## Ta2NbVO10 (Amm2)
DFT-PBE results
unit cell volume (Z = 2): 468.7 Å³

## TiMo (Cmmm)
revPBE results
unit cell volume: 65.10 Å³
number of atoms in the cell: 4

## HfMoV$_{4}$ (#216)
PET-OMat-S (machine-learned potential) results
volume of the unit cell (24 atoms): 365.9 Å³

## AgO (silver(II) oxide) (#131)
SevenNet-0 (machine-learned potential) results
unit cell volume: 60.97 Å³
number of atoms in the cell: 4

## Cu$_{2}$CdHfSe$_{4}$ (#42)
SevenNet-0 (machine-learned potential) results
conventional cell volume (Z = 4): 807.7 Å³

## LaFeSi$_{2}$ (#63)
DFT-PBEsol results
unit cell volume: 280.0 Å³
number of atoms in the cell: 16

## Lu$_{3}$Zr$_{2}$N$_{4}$ (#164)
DFT-r2SCAN results
cell volume V: 128.7 Å³
number of formula units Z: 1

## Ba$_{2}$TiSiP$_{4}$ (#5)
DFT-r2SCAN results
volume of the unit cell (16 atoms): 429.4 Å³
volume per atom: 26.84 Å³

## Pb2SnMg2S5 (R3m)
DFT (LDA) results
cell volume (hexagonal axes): 655.3 Å³
number of atoms in the cell: 30

## Ag$_{4}$Se$_{2}$F (#63)
DFT-r2SCAN results
cell volume V (Z = 4): 535.6 Å³
volume per atom: 19.13 Å³

## CaTi2In3Ga (Fmm2)
SCAN+rVV10 results
unit cell volume (Z = 4): 576.0 Å³

## MnB (manganese monoboride) (#141)
r²SCAN+rVV10 results
unit cell volume: 133.4 Å³
number of atoms in the cell: 16